TiMg (P-6m2)
functional: optB88-vdW
unit cell volume: 115.6 Å³
number of formula units Z: 3

Sr2RhIrO8 (P-1)
functional: r2SCAN
cell volume: 174.5 Å³
number of formula units Z: 1

Heusler MnCo2Si (Fm-3m)
functional: PBEsol
volume of the conventional unit cell (Z = 4): 172.2 Å³

Na2Mg2PBi (P4mm)
functional: PET-MAD-S 1.6 (machine-learned potential)
unit cell volume (Z = 1): 149.3 Å³

PbGe (P63mc)
functional: LDA
unit cell volume: 233.9 Å³
number of atoms in the cell: 8

InCuTe2 (P4_12_12)
functional: r²SCAN+rVV10
conventional cell volume: 501.9 Å³
number of atoms in the cell: 16

Zn3CuRh2 (Cmmm)
functional: r2SCAN
cell volume V: 156.7 Å³
number of formula units Z: 2

SnMgPbTe3 (Imm2)
functional: revTPSS
unit cell volume (12 atoms): 370.3 Å³

ordered Mg0.75Zn0.25Sn0.5Ge0.5N2 (P1)
functional: PBE
unit cell volume: 209.3 Å³
number of atoms in the cell: 16

Ge3C (P2/m)
functional: SevenNet-l3i5 (machine-learned potential)
unit cell volume (Z = 2): 147.3 Å³

RhGa2 (I4/mcm)
functional: HISS
remark: doubtful
volume of the conventional unit cell (12 atoms): 199.7 Å³

MgHg3S2Te2 (Cm)
functional: r²SCAN+D3(BJ)
unit cell volume: 472.1 Å³
number of atoms in the cell: 16